Simulation summary

compound & method & result \\
\hline
GaAs/AlAs$_{1-x}$P$_{x}$ (x = 0.75) heterostructure, (001) orientation, at the in-plane lattice constant of GaAs & HSE06 + SOC & ΔE$_{c}$ (AlAs$_{0.25}$P$_{0.75}$ relative to GaAs) -0.247 eV; ΔE$_{v}$ (GaAs relative to AlAs$_{0.25}$P$_{0.75}$) 0.813 eV; theoretical bandgap of GaAs 1.30 eV; theoretical bandgap of AlAs$_{0.25}$P$_{0.75}$ 1.87 eV \\
AlSb/In$_{x}$Ga$_{1-x}$Sb (x = 0.0625) heterostructure, (110) orientation, at the in-plane lattice constant of GaSb & HSE06 + SOC & ΔE$_{c}$ (In$_{0.0625}$Ga$_{0.9375}$Sb relative to AlSb) -0.470 eV; ΔE$_{v}$ (AlSb relative to In$_{0.0625}$Ga$_{0.9375}$Sb) -0.453 eV; theoretical bandgap of AlSb 1.433 eV; theoretical bandgap of In$_{0.0625}$Ga$_{0.9375}$Sb 0.510 eV \\